First-principles data

Crystal & Space group & Method & Result \\
\hline
Ta4WHf2C7 & Cm, #8 & PET-MAD-S 1.6 (machine-learned potential) & volume of the unit cell 316.7 Å³; number of atoms in the cell 28 \\
Sr2HfBiO6 & C2/m, #12 & DFT-r2SCAN & volume of the unit cell 292.9 Å³; number of atoms in the cell 20 \\
B2 RhIn & - & MACE-MPA-0 (machine-learned potential) & conventional cell volume (2 atoms) 33.95 Å³; volume per atom 16.97 Å³ \\
Pt2GeSi & Pmn2_1, #31 & DFT-PBEsol & cell volume V 124.5 Å³; number of formula units Z 2; volume per atom 15.56 Å³ \\
Cs2NaBiCl6 & Fm-3m, #225 & revTPSS & unit-cell volume (40 atoms) 1324 Å³; volume per atom 33.10 Å³ \\
Ba2Hf3O8 & Cmmm, #65 & r2SCANh & unit-cell volume (78 atoms) 1116 Å³; volume per atom 14.31 Å³ \\
Sc3SiSe2 & Immm, #71 & DFT-PBEsol & unit-cell volume (12 atoms) 236.6 Å³ \\
AuPSn2O6 & Pmm2, #25 & DFT-PBEsol & unit cell volume 129.1 Å³; number of formula units Z 1 \\
rock-salt PbTe & - & PET-OMAD-S (machine-learned potential) & volume of the unit cell (Z = 4) 267.2 Å³ \\
LaLuZn2 & P4/mmm, #123 & DFT-r2SCAN & volume of the unit cell (4 atoms) 93.76 Å³; volume per atom 23.44 Å³ \\
MoSi & Cmmm, #65 & DFT-PBEsol & cell volume V 56.40 Å³; number of formula units Z 2 \\
Pb2SSe & R-3m, #166 & DFT-PBE & cell volume (hexagonal axes) 342.5 Å³; number of atoms in the cell 12 \\